Computed values

With r2SCAN+rVV10, we obtain for the interface between Sc(0001) and MgAl₂O₄(001) a metal–substrate distance of 2.07 Å. With r2SCAN+rVV10, we obtain for the interface between Rh(111) and NbN(110) a metal–substrate distance of 2.09 Å.